Calculations on C7H5Cl2NO2 in P-1 with HSE06+D3(BJ) yield an enthalpy of formation of -0.2 eV atom⁻¹.
With r²SCAN, we obtain for monoclinic ZnOsTh2 in P2_1/m a g(E_F) of 0.67 per eV per atom.
With r²SCAN+rVV10, we obtain for rhombohedral Ca2OCl2 in R-3m an enthalpy of formation of -2.9 eV atom⁻¹.
Calculations on a-(SiO2)0.78(B2O3)0.11(Al2O3)0.079(La2O3)0.03 with r²SCAN+rVV10 (remark: a learned potential made the glass) yield a density ρ of 2.403 g/cm^3, a modulus of elasticity of 52.5 GPa, a mean cation coordination number of 3.97, an average bond length of 1.694 Å and an energy of formation ΔE_f of -2.95 eV atom⁻¹.